First-principles data

We ran hybrid DFT (HSE06) on Na4NiPdP4 in C2/m, #12 and found that its theoretical energy band gap is 0.97 eV.